Q: What does DFT-HSE06 give for C on N's site next to Ti on Al's site in wurtzite AlN in P63mc (remark: C_N–Ti_Al(+4) may not be converged)?
A: The pairing energy for (C_N-Ti_Al)⁴⁺ formed from C_N³⁺ + Ti_Al¹⁺ (isolated defects minus complex) is -0.82 eV.

Task: estimate the DFT-HSE06 result for a substitutional Sn impurity at the Hf site adjacent to a substitutional Al impurity at the Hf site (SnHf–AlHf) in monoclinic HfO₂ in P2₁/c (remark: the host may rearrange around Al_Hf–Sn_Hf(+1); the host may rearrange around Al_Hf(+1)).
Answer: pairing energy for Fermi level at the host's own trapped hole's level (isolated defects minus complex) 0.10 eV